beta-elemental tin by PBE+D3(BJ) => cell volume V (4 atoms) 108.6 Å³
manganese(II) selenide (MnSe) (P6_3/mmc) by r²SCAN => unit cell volume (4 atoms) 78.88 Å³
ZrSnSiO6 (Pna21) by r²SCAN+rVV10 => unit cell volume (36 atoms) 435.6 Å³
antiperovskite AlTi3C by r²SCAN-L => unit cell volume (5 atoms) 72.25 Å³
In3BiNa4O8 (R-3m) by r²SCAN => volume of the unit cell (hexagonal axes, 48 atoms) 626.4 Å³
Ge2SnTiO6 (P4mm) by MACE-MPA-0 (machine-learned potential) => conventional cell volume (10 atoms) 139.1 Å³
K2AuAs (Cmcm) by r²SCAN => unit cell volume 471.2 Å³, number of atoms in the cell 16
Nb2TaCN2 (Cm) by r²SCAN+SOC => unit cell volume 132.3 Å³, number of formula units Z 2, volume per atom 11.03 Å³
VZnO3 (Cmcm) by GGA-PBEsol => unit cell volume 276.4 Å³, number of atoms in the cell 20
NbRuSr2O6 (I4/m) by GGA-PBEsol => volume of the unit cell 247.1 Å³, number of atoms in the cell 20
Ba6Mo3O12(SO6) (R3) by HSE => conventional cell volume (hexagonal axes) 1227 Å³, number of atoms in the cell 84
Ge3S2Se (I4/mmm) by PET-MAD-S 1.6 (machine-learned potential) => unit cell volume 249.5 Å³, number of formula units Z 2
2H beta-gallium(II) selenide by PET-OMat-S+D3(BJ) (machine-learned potential) => unit cell volume 196.6 Å³, number of formula units Z 4
SnGe4Si (P2_1) by MACE-MPA-0 (machine-learned potential) => unit cell volume (Z = 2) 295.2 Å³
ReGdO4I2 (C222_1) by r²SCAN => volume of the conventional unit cell (Z = 4) 782.4 Å³, volume per atom 24.45 Å³
PtPdSe2S2 (P21/c) by GGA-PBEsol => unit cell volume 250.9 Å³, number of formula units Z 2